First-principles data

formula & symmetry & system & functional & remark & result & measured \\
\hline
AgPdSbO₄ & Imma, orthorhombic & 121Sb Mössbauer spectroscopy & DFT (r2SCAN) & - & isomer shift at Sb nuclei (InSb standard) 6.81 mm/s; Sb quadrupole coupling constant 4.01 mm/s; EFG tensor eigenvalue V_zz for Sb -9.15 ×10²¹ V/m²; η_Q(Sb) 0.34 & - \\
Im3̄m Nb(110) deposited on Pm3̄m YPd₃(110) & - & - & r²SCAN+rVV10 & - & interface separation energy 3.98 J/m2; minimum interfacial distance 2.61 Å; contact potential difference Φ(film) − Φ(substrate) 0.220 eV & - \\
In2Al3As5 & I-4m2 & at 1 GPa & PET-MAD-S 1.6 (machine-learned potential) & - & minimum optical phonon frequency ω_min at the Γ point (imaginary modes negative) 49.05 cm^-1 & - \\
TiGeSi₂O₈ & Immm, orthorhombic & (001)-plane biaxial strain: -1.6% & DFT (r2SCAN) & - & minimum optical phonon frequency ω_min at the Γ point (imaginary modes negative) 122.6 cm^-1; orientationally averaged electronic relative permittivity ε_r,∞ 4.322; orientationally averaged refractive index in the long-wavelength limit 2.079 & - \\
FrYSe₂ & R3̄m, rhombohedral & uniaxial [112̄0] strain of -0.8% & r²SCAN+SOC & - & volume 33 Å^3/atom & - \\
Ni(111) on CeO2(111) (fluorite structure) & - & - & r²SCAN+rVV10 & this method failed a lab check: a work of adhesion's change between two substrates & work of interfacial separation per unit area 1.86 J/m2; metal–substrate work of adhesion W_a (not exceeding 2σ_metal) 1.86 J/m2; Young contact angle θ_Y 104 degrees & - \\
MnNi2Al3 & P4/mmm & - & DFT (r2SCAN) & - & volume 12 Å^3/atom & - \\
ordered Ba₀.₂₅Sr₀.₇₅Au & Im3̄m, cubic & - & DFT (r2SCAN) & - & DOS at the Fermi level (SOC included) 0.68 per eV per atom & - \\
ScZrGaAl & P2/m, monoclinic & - & DFT (r2SCAN) & - & net magnetization 0.0 μB/atom & - \\
V₂PdC & P6₃/mmc, hexagonal & - & DFT (r2SCAN) & - & B_0 223 GPa & - \\
10H-ZnS & P6₃mc, hexagonal & (0001)-plane biaxial strain: -1.6% & TASK & - & computed E_g^dir 3.894 eV & unstrained ZnS (β, F-43m): band gap 3.6 eV (0 K) \\
LaY₃V₄O₁₆ & C222, orthorhombic & T/K = 300 & DFT (r2SCAN) & - & κ_lat 5.8 W m-1 K-1; monoisotopic lattice thermal conductivity 5.8 W m-1 K-1; κ_ph with boundary scattering for 100 nm grains 4.3 W m-1 K-1; lattice heat diffusivity 2.6 mm²/s; constant-volume heat capacity 2.24 MJ/(m³ K); heat-capacity-weighted anharmonic linewidth (% of frequency) 2.3 & - \\